{"compound": "ScInN₂", "space_group": "P4/mmm, tetragonal", "system": "6 GPa", "method": "DFT (PBEsol)", "relative change in volume ΔV/V_0 [%]": -2.845}
{"compound": "Re₃Os", "space_group": "Pm-3n, cubic", "method": "DFT (PBEsol)", "lowest Γ-point phonon frequency excluding acoustic modes (imaginary reported as negative) [cm⁻¹]": 61.50}
{"compound": "CoB₂O₃F₂", "space_group": "Cm, monoclinic", "method": "r²SCAN+rVV10", "largest site-resolved magnetic moment [Bohr magnetons]": 2.54, "volume magnetization μ_0M [T]": 0.00, "energy advantage of parallel spin alignment over the best alternative arrangement [meV per magnetic atom]": -1}
{"compound": "cubic perovskite PbMoO₃", "system": "4 GPa", "method": "DFT (PBEsol)", "atomic volume [Å3/atom]": 12.3}
{"compound": "LaSeCl", "space_group": "Pnma, orthorhombic", "method": "hybrid DFT (HSE06)", "computed VBM–CBM gap [eV]": 2.09}
{"compound": "InGaN₂", "space_group": "R-3m, rhombohedral", "method": "LAK", "harmonic mean of the directional hole effective masses [m₀]": 0.620}
{"compound": "NaLiV₂O₆", "space_group": "C2, monoclinic", "method": "hybrid DFT (HSE06)", "computed E_g (direct) [eV]": 4.80}
{"compound": "potassium tetrachloromanganate(II) (K₂MnCl₄)", "space_group": "Cmce, orthorhombic", "method": "r²SCAN+U+rVV10", "decomposition energy ΔE_d (compound minus competing phases) [meV per atom]": 21}
{"compound": "Hf5NiSb3", "space_group": "P63/mcm", "method": "r²SCAN+rVV10", "net magnetic moment μ [μB/atom]": 0.00}
{"compound": "Rb₃Na₂Y₅O₁₀", "space_group": "C2/m, monoclinic", "method": "DFT (r2SCAN)", "atomic volume [Å3/atom]": 16.1}
{"compound": "Be₂TeS", "space_group": "P-4m2, tetragonal", "method": "DFT (PBEsol)", "transverse elastic wave velocity in the polycrystal [km s⁻¹]": 3.499, "elastic Debye temperature θ_D [K]": 440.6}
{"compound": "CsTi2OTe2", "space_group": "P4/mmm", "method": "DFT (LDA)", "R(58.4 nm) from TDDFT [%]": 6.4, "R(30.4 nm) from TDDFT [%]": 0.44, "absorption length at 58.4 nm (TDDFT) [nm]": 18.1, "absorption length at 30.4 nm (TDDFT) [nm]": 19.2}
{"compound": "TiNbMoC₂", "space_group": "R3m, rhombohedral", "method": "DFT (r2SCAN)", "remark": "without LO-TO splitting", "top zone-centre optical mode [cm⁻¹]": 627}
{"compound": "TiNi₂Cd", "space_group": "Fm-3m, cubic", "method": "DFT (r2SCAN)", "shear modulus μ [GPa]": 49, "Young's modulus [GPa]": 133}
{"compound": "Li₂MnO₂", "space_group": "Immm, orthorhombic", "method": "DFT (PBE)", "density [g/cm3]": 3.35, "cohesive energy E_c [eV/atom]": 4.39}
{"compound": "barium aluminum tantalate (Ba₂AlTaO₆)", "space_group": "P4/mmm, tetragonal", "system": "[100]–[001] shear strain: +5.4%", "method": "DFT (r2SCAN)", "computed VBM–CBM gap [eV]": 1.26}